formula & symmetry & theory & result \\
\hline
hexagonal lutetium manganite & P63cm & PBEsol, at 300 K with vibrations, on the crystal relaxed again in that & unit cell volume 352.5 Å³; number of atoms in the cell 30; volume per atom 11.75 Å³ \\
NbMnRh2 intermetallic & Fm-3m & r²SCAN & unit cell volume (Z = 4) 241.3 Å³ \\
Bi2Te2Se & P21/m & r²SCAN & unit cell volume (Z = 2) 341.3 Å³ \\
GeBi2Te4 & R3m & optB88-vdW & unit cell volume (hexagonal axes, 21 atoms) 730.0 Å³; volume per atom 34.76 Å³ \\
CsRbN3I & P4212 & TPSSh & unit cell volume 361.4 Å³; number of formula units Z 2; volume per atom 30.12 Å³ \\
CsSnSbBr6 & P312 & HSE06 & unit cell volume 398.4 Å³; number of atoms in the cell 9; volume per atom 44.27 Å³ \\
La2TiO5 (lanthanum titanium oxide) & Pnma & r²SCAN & unit cell volume 495.7 Å³; number of atoms in the cell 32 \\
Sc3Co2Pd4Sn3 intermetallic & I4/mmm & LDA & unit cell volume (Z = 2) 376.6 Å³ \\
KBiTe2 (potassium bismuth telluride) & R-3m & PET-OMat-S (machine-learned potential) & unit cell volume (hexagonal axes, Z = 3) 456.7 Å³ \\
PtGaS (platinum gallium sulfide) & P21/c & HSE06 & unit cell volume 207.4 Å³; number of formula units Z 4; volume per atom 17.28 Å³ \\
CdMnTe2 (cadmium manganese telluride) & R3m & r2SCAN+rVV10 & unit cell volume (hexagonal axes, Z = 3) 392.8 Å³; volume per atom 32.73 Å³ \\
CdHgZn2Te2Se2 & P2 & HSE06 & unit cell volume 231.8 Å³; number of formula units Z 1 \\